Simulation summary

[r2SCAN] BaSnGe [P3m1]: cell volume V (Z = 1) = 95.94 Å³
[SevenNet-l3i5+D3(BJ) (machine-learned potential)] Cu2ZnGeS3Te [Cm, No. 8]: cell volume V = 321.6 Å³, number of formula units Z = 2, volume per atom = 20.10 Å³